Simulation summary

When the anatase-structured titanium dioxide (101)/nickel(111) interface is calculated with r2SCAN+rVV10, the spacing is 1.62 Å.
We ran r2SCAN+rVV10 on the calcium fluoride (111)/nickel(111) interface and found that its spacing is 2.24 Å.
We ran r2SCAN+rVV10 on Zn(0001) on ZrSiO4(100) (zircon structure) and found that its spacing is 2.42 Å.
When the anatase-structured titanium dioxide (101)/tin(100) interface is calculated with r2SCAN+rVV10, the spacing is 2.38 Å.
When the cobalt monosilicide (001)/titanium(0001) interface is calculated with r2SCAN+rVV10, the spacing is 1.89 Å.
We ran r2SCAN+rVV10 on the Sr-terminated strontium zirconate (101)/platinum(111) interface and found that its spacing is 2.47 Å.
When the Hf-terminated strontium hafnate (101)/palladium(111) interface is calculated with r2SCAN+rVV10, the spacing is 2.16 Å.
When the lithium fluoride (001)/ruthenium aluminide (110) interface is calculated with r2SCAN+rVV10, the spacing is 2.73 Å.
When the yttrium tantalate (010)/bismuth(0001) interface is calculated with r2SCAN+rVV10, the spacing is 2.43 Å.
We ran r2SCAN+rVV10 on the beryllium oxide (101̄0)/scandium trialuminide (111) interface and found that its spacing is 2.40 Å.
We ran r2SCAN+rVV10 on the lithium niobate (112̄0)/nickel(111) interface and found that its spacing is 1.38 Å.
We ran r2SCAN+rVV10 on Pt(001) on ScPO4(100) (zircon structure) and found that its spacing is 2.01 Å.
When Co(0001) on Y2SiO5(001) (X2 oxyorthosilicate structure) is calculated with r2SCAN+rVV10, the spacing is 1.48 Å.
When the aluminum fluoride (112̄0)/titanium aluminide (101) interface is calculated with r2SCAN+rVV10, the spacing is 1.65 Å.
When the polar orthorhombic hafnia-structured hafnium oxide (110)/titanium aluminide (101) interface is calculated with r2SCAN+rVV10, the spacing is 1.13 Å.
When Cr(110) on YTaO4(010) (M′-fergusonite structure) is calculated with r2SCAN+rVV10, the spacing is 1.46 Å.